Computed values

Zn3SeS2 in P3m1 / DFT-r2SCAN / shallow-donor binding energy in the hydrogenic effective-mass approximation 32.2 meV / orbit radius of a donor electron in the hydrogenic model 25.0 Å / static dielectric constant for point-charge screening 8.9